| compound | symmetry | system | experiment | theory | result |
|---|---|---|---|---|---|
| Ba12Ag2Au5 | C2/m, no. 12 | - | - | r2SCAN | ΔE_hull 55 meV atom⁻¹; cohesive energy per atom 2.93 eV/atom; crystal density 5.46 g cm⁻³; formation energy per atom including spin-orbit coupling -0.442 eV/atom |
| NiIn3Sn | C2/m, no. 12 | - | - | r2SCAN | heat of formation 0.0 eV/atom |
| Sc2HI3 | C2/m, no. 12 | - | - | r2SCAN+rVV10 | Fermi-level DOS including spin-orbit effects 0.21 per eV per atom |
| NaNiVO4 | R-3, no. 148 | (0001) slab | - | r2SCAN+U | surface IP 5.8 eV |
| InSbCl6 | P3, no. 143 | - | - | r2SCAN+rVV10 shifted to the HSE06 gap | n(E ⊥ c) at 589 nm 2.11; refractive index for 589 nm light polarised parallel to the c-axis 2.05 |
| CsInS2 | C2/c | - | - | HSE06 | computed Eg (direct) 3.36 eV; computed fundamental gap including spin–orbit effects 3.33 eV |
| Sr3WN4 | Pmn21 | - | - | r2SCAN shifted to the HSE06 gap | a-axis refractive index at 589 nm 2.31; RI at 589 nm (along b) 2.32; refractive index for 589 nm light polarised parallel to the c-axis 2.27 |
| Fe7Ni | Pmmm, no. 47 | - | - | PBEsol | volume 11 Å3/atom |
| ferroelectric lithium tantalate | R3c, no. 161 | - | band gap = 4.7 eV | HSEsol | computed Eg 5.4 eV |
| Na3Sr(BO3)2 | P-3m1, no. 164 | - | - | r2SCAN | fraction of daylight transmitted by a 10-nm-thick film 99 %; hyperbolic spectral bandwidth Δ(ħω) 0.40 eV; average interband contribution to Im(ε) in the 800–2500 nm range 0.98 |
| scandium tantalate | P2_1/c, no. 14 | - | - | HSE12 | computed Eg^dir 4.590 eV |
| Nb3NiAl3Ge2 | P-62m | - | - | r2SCAN | average partial charge on niobium by Bader partitioning 0.77 e; average partial charge on nickel by Bader partitioning -3.01 e; average partial charge on aluminum by Bader partitioning 1.59 e; average partial charge on germanium by Bader partitioning -2.03 e |